C15 NbCo2 was studied in rVV10, where its total magnetic moment per atom equals 0.00 Bohr magnetons per atom.

Pr3Si2S8Br (C2/c) was studied in r2SCAN shifted to the HSE06 gap, where its n(0) equals 2.37, its ion-clamped dielectric constant equals 5.60, its index of refraction n for 589 nm light equals 2.47, its static electronic birefringence equals 0.026, its 589 nm birefringence equals 0.033 and its Abbe number (νd) equals 17.

Within DFT-HSE06, perovskite LuGaO3 (Pnma) is found to have a total magnetic moment per atom of 0.00 Bohr magnetons per atom.

An oxygen-site vacancy in Li2(OH)I (Pnma) (optimal growth conditions for forming the defect) was studied in r2SCAN with HSE06 band edges (remark: further charges may be stable), where its formation energy E_f of the defect with charge +2 for a Fermi level at the top of the valence band equals -0.69 eV and its formation energy E_f of the defect with charge 0 for a Fermi level at the top of the valence band equals 1.82 eV.

NaMn2Te4 (R-3m) was studied in r2SCAN+rVV10, where its DOS(EF) (with SOC) equals 0.25 per eV per atom.

F substituting for O (site 3 of 3) in KFeTi2O6 (C2/c) (1 in 24) was studied in DFT-HSE06 (remark: not the ground state), where its energy of substitution equals -0.90 eV.

Within PET-MAD-S 1.6 (machine-learned potential), W4MoAl (P4/mmm) (remark: without LO-TO splitting) is found to have a highest optical phonon frequency at Γ of 317 cm⁻¹.

Within WC, LiNbIrTl (F-43m) is found to have a theoretical band-gap energy of 0.65 eV.